{"formula": "BaGa2Se2Te2", "sg": "Cccm", "xc": "PET-OMAD-S (machine-learned potential)", "conventional cell volume (Z = 4) [Å³]": 880.9}
{"formula": "Ni2PAsSe6", "sg": "Cm", "xc": "rev-vdW-DF2", "conventional cell volume [Å³]": 418.8, "number of formula units Z": 2, "volume per atom [Å³]": 20.94}
{"formula": "BaCaRh4In2", "sg": "P2/m", "xc": "GGA-PBEsol", "unit-cell volume (8 atoms) [Å³]": 189.6, "volume per atom [Å³]": 23.70}
{"formula": "Mg2GeSiN4", "sg": "Pc", "xc": "GGA-PBEsol", "unit cell volume [Å³]": 179.2, "number of formula units Z": 2, "volume per atom [Å³]": 11.20}
{"formula": "Cu2ZrScAs3", "sg": "R3m", "xc": "r²SCAN", "conventional cell volume (hexagonal axes, Z = 3) [Å³]": 379.9}
{"formula": "NbTaAsP", "sg": "Pc", "xc": "r2SCAN+SOC", "cell volume V [Å³]": 133.2, "number of formula units Z": 2, "volume per atom [Å³]": 16.65}
{"formula": "Ga4Te2SeS", "sg": "R3m", "xc": "DFT-LDA", "conventional cell volume (hexagonal axes) [Å³]": 605.3, "number of atoms in the cell": 24}
{"formula": "Zr2PCl2", "sg": "R-3m", "xc": "r2SCAN+rVV10", "conventional cell volume (hexagonal axes) [Å³]": 310.5, "number of formula units Z": 3, "volume per atom [Å³]": 20.70}